Simulation summary

Q: What does r2SCAN+U give for Ra4YMn3O12 (No. 166)?
A: The unit cell volume (hexagonal axes, 60 atoms) is 867.0 Å³.